Computed values

Compound & Space group & Case & Method & Remark & Result \\
\hline
tetragonal YRh2Si2 & I4/mmm, tetragonal & Y 3d5/2 & HSE & - & electron binding energy with the Fermi level taken as zero 155.15 eV \\
rhombohedral La3BiO6 & R-3, rhombohedral & - & r²SCAN shifted to the HSE06 gap & - & ordinary refractive index at 589 nm 2.16; c-axis refractive index at 589 nm 2.13 \\
monoclinic Ca5GaBi6 & C2/m, monoclinic & - & r²SCAN+rVV10 & - & resistivity–mean free path product along the worst axis 100 ×10⁻¹⁶ Ω m² \\
tetragonal MnFeIn2 & P4/mmm, tetragonal & - & PBEsol+DMFT at 600 K with a fixed double counting, paramagnetic & - & paramagnetic DMFT band gap 0.0 eV; maximum instantaneous local moment along a single axis (DMFT) 3.57 μB; largest PM-state long-lived site magnetic moment along one axis calculated with DMFT 3.41 μB \\
amorphous Ga85Si15 oxide & - & - & r²SCAN+rVV10 & a learned potential made the glass & material density 4.785 g/cm3; Young's modulus of elasticity 108.960 GPa; average cation coordination number 4.492; bond length averaged over all bonds 1.857 Å; ΔEf -2.155 eV per atom \\
tetragonal LaAuGa2Al4 & P4/mmm, tetragonal & - & r²SCAN & - & nearest-neighbour spacing d(Ga–Ga) 2.44 Å; Au–Al nearest-neighbor distance 2.61 Å; Ga–Al nearest-neighbor distance 2.61 Å; La–Ga nearest-neighbor distance 3.32 Å \\
Zn2SiF8 & C2/m & Cl substituting for F (2-fold site), 1 in 24 & HSE & doubtful: it includes the strain energy of another functional's geometry & substitution energy 2.5 eV \\
hexagonal Sc2Pd3Si & P6_3/mmc, hexagonal & - & r²SCAN & - & absorption cross section per unit volume of a small sphere in water from 400 to 700 nm 16 μm²/μm³; absorption cross section per unit volume of a small sphere in water from 700 to 1350 nm 4.7 μm²/μm³ \\
HgS & Pnma & temperature: 300 & r²SCAN+rVV10 & - & c-axis phonon thermal conductivity κph at T = 300 K (Boltzmann transport equation, r²SCAN meta-GGA) 0.92 W/mK \\
Tl2SnAs2S6 & P-3 & - & r²SCAN+rVV10 & - & Pugh's ductility index (B/G) 2.01; P-wave velocity VP 3.43 km s⁻¹; transverse elastic wave velocity vt 1.87 km s⁻¹; average speed of sound 2.09 km s⁻¹; θ_Debye 212 K; κ_min 0.46 W/mK \\
SrZnO2 & P3121 & (01-12) surface & r²SCAN & - & surface ionization potential (IP) 4.9 eV \\
tetragonal InGa2P3 & I-4m2, tetragonal & -1.5% equibiaxial strain in (001) & HSEsol & - & calculated band gap Eg 2.0 eV \\